DFT results

compound	symmetry	method	result
tetragonal PCl$_5$	-	r2SCAN+rVV10	number of 3p electrons per phosphorus atom in filled states 2.1; number of 3p electrons per chlorine atom in filled states 5.2; occupied Cl 3p band centre relative to the VBM -2.78 eV
Pd5InBi2	I4/mmm	r2SCAN	number of 4d electrons per palladium atom in filled states 9.4; band center ε_4d − E$_F$ of occupied Pd states -2.68 eV; number of 5s electrons per indium atom in filled states 1.2; band center ε_5s − E$_F$ of occupied In states -6.07 eV; number of 5p electrons per indium atom in filled states 1.9; band center ε_5p − E$_F$ of occupied In states -3.46 eV
C$_{14}$H$_{15}$NO$_2$S$_2$	P2$_1$, monoclinic	r2SCAN+rVV10	number of 2p electrons per nitrogen atom in filled states 3.9; occupied N 2p band centre relative to the VBM -3.09 eV; number of 3p electrons per sulfur atom in filled states 2.2; occupied S 3p band centre relative to the VBM -6.05 eV
DyWO$_4$Br	P$\bar{1}$, triclinic	r2SCAN	number of 4p electrons per bromine atom in filled states 5.5; occupied Br 4p band centre relative to the VBM -1.29 eV
KAg$_5$F$_8$	P1, triclinic	r2SCAN	number of 3p electrons per potassium atom in filled states 6.0; occupied K 3p band centre relative to the VBM -12.17 eV; number of 4d electrons per silver atom in filled states 9.7; occupied Ag 4d band centre relative to the VBM -1.92 eV; number of 2p electrons per fluorine atom in filled states 5.7; occupied F 2p band centre relative to the VBM -3.97 eV
Ba2Pd6AuSb	C2/m	r2SCAN	number of 5p electrons per barium atom in filled states 6.0; band center ε_5p − E$_F$ of occupied Ba states -13.46 eV; number of 4d electrons per palladium atom in filled states 9.5; band center ε_4d − E$_F$ of occupied Pd states -2.54 eV; number of 5d electrons per gold atom in filled states 9.7; band center ε_5d − E$_F$ of occupied Au states -4.26 eV
SrLa$_3$MgAlO$_8$	Amm2, orthorhombic	r2SCAN	number of 2p electrons per oxygen atom in filled states 5.0; occupied O 2p band centre relative to the VBM -1.69 eV
C3H8N4O2S	P21/c	r2SCAN+rVV10	number of 2p electrons per nitrogen atom in filled states 3.8; occupied N 2p band centre relative to the VBM -5.54 eV; number of 3p electrons per sulfur atom in filled states 4.4; occupied S 3p band centre relative to the VBM -1.20 eV
Ni$_3$S$_2$	P$\bar{4}$2$_1$m, tetragonal	r2SCAN	number of 3d electrons per nickel atom in filled states 8.8; band center ε_3d − E$_F$ of occupied Ni states -1.99 eV; number of 3p electrons per sulfur atom in filled states 4.6; band center ε_3p − E$_F$ of occupied S states -5.73 eV
CsTlAl$_2$Cl$_8$	R$\bar{3}$, rhombohedral	r2SCAN+rVV10	number of 5p electrons per cesium atom in filled states 6.0; occupied Cs 5p band centre relative to the VBM -5.91 eV; number of 6s electrons per thallium atom in filled states 2.0; occupied Tl 6s band centre relative to the VBM -2.40 eV; number of 6p electrons per thallium atom in filled states 0.6; number of 3p electrons per aluminum atom in filled states 1.5
Cs$_4$HBrCl$_2$	P2/m, monoclinic	r2SCAN+rVV10	number of 5p electrons per cesium atom in filled states 6.0; occupied Cs 5p band centre relative to the VBM -8.10 eV; number of 1s electrons per hydrogen atom in filled states 1.6; occupied H 1s band centre relative to the VBM -0.09 eV; number of 4p electrons per bromine atom in filled states 5.8; occupied Br 4p band centre relative to the VBM -2.25 eV
TiNbPt$_{14}$	P4/mmm, tetragonal	r2SCAN	number of 3d electrons per titanium atom in filled states 2.7; band center ε_3d − E$_F$ of occupied Ti states -3.04 eV; number of 4d electrons per niobium atom in filled states 4.0; band center ε_4d − E$_F$ of occupied Nb states -3.89 eV; number of 5d electrons per platinum atom in filled states 8.9; band center ε_5d − E$_F$ of occupied Pt states -3.52 eV